Simulation summary

1. As5 Ga3 In4 P2 (R3m): PET-OMAD-S (machine-learned potential) G_H 28.96 GPa, E_Hill 74.75 GPa, second-order elastic constant C11 101.5 GPa, second-order elastic constant C12 38.93 GPa, second-order elastic constant C13 33.84 GPa, second-order elastic constant C33 119.7 GPa
2. Ba1 Pd1 Pt2 Si2 (P-3m1): DFT (r2SCAN) PDOS(E_F) of barium 5d orbitals per eV per atom of Ba 0.45, PDOS(E_F) of palladium 4d orbitals per eV per atom of Pd 0.28, PDOS(E_F) of platinum 5d orbitals per eV per atom of Pt 0.28, PDOS(E_F) of silicon 3p orbitals per eV per atom of Si 0.49
3. Mo5 Ru1 V6 (Immm): DFT (r2SCAN) ρλ along the worst axis 8.90 ×10⁻¹⁶ Ω m²
4. Co7Sn8 (P2/m): DFT (r2SCAN) formation enthalpy 0.08 eV/atom
5. Ac2 Be2 O7 Si1 (P-42_1m): r2SCAN + SOC spin-orbit-induced spin splitting in the valence band 0.00 meV, conduction-band spin splitting Δ_c 0.00 meV
6. As1 Br2 Li5 S4 (Amm2): DFT (r2SCAN) computed direct band gap 2.51 eV
7. C11H20AuClN4O (P-1): r2SCAN+rVV10 magnitude of C_Q(Cl) 4.47 MHz, highest Cl NQR frequency 2.24 MHz
8. Cr1 Ir1 (Cmmm): DFT (r2SCAN) average net Bader charge per Cr atom 0.98 e, average net Bader charge per Ir atom -0.98 e